Sr₁₅Co₂Sc₂Ti₆O₃₅ in P1̄
functional: r²SCAN
cell volume V (Z = 1): 779.4 Å³